thallium sulfide Tl$_{2}$S (#186) by r2SCAN -> unit cell volume 190.1 Å³, number of atoms in the cell 6
Co$_{4}$I$_{3}$Br$_{9}$ (#155) by r2SCAN -> unit cell volume (hexagonal axes, 48 atoms) 1608 Å³, volume per atom 33.49 Å³
lead magnesium sulfide Pb$_{2}$MgS$_{3}$ (#164) by PBE -> unit cell volume 286.3 Å³, number of atoms in the cell 12
ScInAlGaN4 (Cm) by PBEsol -> unit cell volume 167.9 Å³, number of formula units Z 2, volume per atom 10.49 Å³
tantalum niobium indium carbide TaNbInC (#164) by AM05 -> unit cell volume (8 atoms) 122.6 Å³, volume per atom 15.33 Å³
Li2PBiO6 (R3) by AM05 -> unit cell volume (hexagonal axes, Z = 3) 316.5 Å³, volume per atom 10.55 Å³
MoAg intermetallic (#65) by PET-OMAD-S (machine-learned potential) -> unit cell volume (4 atoms) 62.92 Å³
Ti$_{4}$Ag intermetallic (#139) by EAM (force field) -> unit cell volume (10 atoms) 179.2 Å³
Cu$_{2}$Sc$_{2}$SiGeSe$_{8}$ (#5) by PBEsol -> unit cell volume 700.1 Å³, number of formula units Z 2, volume per atom 25.00 Å³
Li2UF8 (I4/mmm, tetragonal) by r2SCAN -> unit cell volume (Z = 2) 269.9 Å³
calcium cadmium bismuth antimonide Ca$_{3}$Cd$_{6}$BiSb$_{2}$ (#12) by HISS -> unit cell volume 619.6 Å³, number of formula units Z 2
Hf4Ta3NbN4 (I4mm) by r2SCAN -> unit cell volume 338.1 Å³, number of atoms in the cell 24, volume per atom 14.09 Å³
YCuSSe (#35) by MACE-MPA-0 (machine-learned potential) -> unit cell volume 353.2 Å³, number of formula units Z 4
TeMoO$_{6}$ (#99) by PBEsol -> unit cell volume 109.3 Å³, number of atoms in the cell 8, volume per atom 13.66 Å³
cesium tin arsenide Cs$_{2}$SnAs$_{2}$ (#72) by r²SCANh -> unit cell volume (Z = 4) 806.4 Å³
indium zinc arsenide InZnAs$_{2}$ (#10) by optB88-vdW -> unit cell volume 91.39 Å³, number of formula units Z 1
HfPt$_{2}$Ag intermetallic (#123) by mBEEF -> unit cell volume 65.87 Å³, number of atoms in the cell 4
Ti3Mo (Fm-3m) by PBEsol -> unit cell volume 255.2 Å³, number of atoms in the cell 16
C$_{4}$H$_{4}$CdCl$_{2}$N$_{6}$ (#15) by r²SCAN+rVV10 -> unit cell volume 1763 Å³, number of atoms in the cell 136
MnPt$_{2}$Pd$_{6}$ intermetallic (#12) by MACE-MPA-0 (machine-learned potential) (remark: not the ground state) -> unit cell volume (18 atoms) 276.2 Å³
lead iron oxide PbFe$_{2}$O$_{4}$ (#9) by CHGNet 0.3.0 (machine-learned potential) -> unit cell volume 464.7 Å³, number of formula units Z 4
YBi$_{2}$SbTe$_{6}$ (#12) by r²SCAN+rVV10 -> unit cell volume 5523 Å³, number of formula units Z 16, volume per atom 34.52 Å³
lead tin telluride PbSn$_{4}$Te$_{5}$ (#139) by r²SCAN+rVV10 -> unit cell volume 644.8 Å³, number of formula units Z 2, volume per atom 32.24 Å³
platinum thorium chloride PtTh$_{2}$Cl$_{2}$ (#166) by r²SCAN+rVV10 -> unit cell volume (hexagonal axes, Z = 3) 411.1 Å³
Ti2AgN (P6_3/mmc, hexagonal) by r2SCAN -> unit cell volume 108.2 Å³, number of atoms in the cell 8, volume per atom 13.53 Å³
HfSi (Fm-3m) by PBE -> unit cell volume (8 atoms) 153.6 Å³, volume per atom 19.20 Å³
HgZn$_{2}$SSe$_{2}$ (#156) by PBEsol -> unit cell volume 139.4 Å³, number of formula units Z 1
Cd$_{5}$S$_{3}$Te$_{2}$ (#119) by Stillinger-Weber (force field) -> unit cell volume 564.3 Å³, number of atoms in the cell 20, volume per atom 28.21 Å³
calcium cobalt ruthenium boride Ca$_{2}$CoRu$_{3}$B$_{4}$ (#115) by r2SCAN -> unit cell volume (Z = 1) 148.4 Å³, volume per atom 14.84 Å³
Zn$_{2}$AlO$_{2}$N (#186) by HSE06 -> unit cell volume (12 atoms) 135.5 Å³, volume per atom 11.29 Å³
Li$_{3}$AsO$_{4}$ (#121) by optB86b-vdW -> unit cell volume 169.5 Å³, number of formula units Z 2
CaZnSi (P-6m2) by HSE06 -> unit cell volume 65.52 Å³, number of atoms in the cell 3